Simulation summary

According to r2SCAN+SOC, La4Ga2Al4SnGe (Imm2, orthorhombic) has a cell volume V of 598.9 Å³, a number of formula units Z of 2 and a volume per atom of 24.95 Å³. At the DFT (r2SCAN) level, MgCuGa (P-62m, hexagonal) shows a cell volume V of 138.9 Å³ and a number of formula units Z of 3. According to PET-MAD-S 1.6 (machine-learned potential), Ta4CdC2As (Amm2) has a cell volume V of 238.5 Å³ and a number of atoms in the cell of 16. According to r2SCAN+D3(BJ)-ATM, ZrAgAl (I4mm) has a cell volume V of 107.9 Å³, a number of atoms in the cell of 6 and a volume per atom of 17.99 Å³. According to SevenNet-l3i5 (machine-learned potential), Ti3Pt2PdIn2Al (Amm2, orthorhombic) has a cell volume V of 311.2 Å³ and a number of formula units Z of 2. At the DFT-PBEsol level, Heusler MgNi2In (Fm-3m) shows a cell volume V of 226.9 Å³ and a number of atoms in the cell of 16. At the r2SCAN+U level, calcium manganite (Imma, orthorhombic) shows a cell volume V of 206.2 Å³ and a number of atoms in the cell of 20. According to vdW-DF-cx, IrRhNiAl3 (P3m1, trigonal) has a cell volume V (Z = 1) of 78.45 Å³ and a volume per atom of 13.07 Å³.